DFT results

Hg2PCl2 (C2/m)
functional: r2SCAN+rVV10 and r2SCAN
Froehlich coupling parameter of the electron polaron: 2.04
electron polaron binding energy: 32 meV
electron polaron effective mass: 0.50 mₑ
hole polaron coupling constant (Froehlich alpha): 3.68
polaronic binding energy of a hole: 58 meV
h⁺ polaron eff. mass: 2.8 mₑ

GaInLa (P3m1)
functional: r²SCAN
electronic DOS at the Fermi energy: 0.49 per eV per atom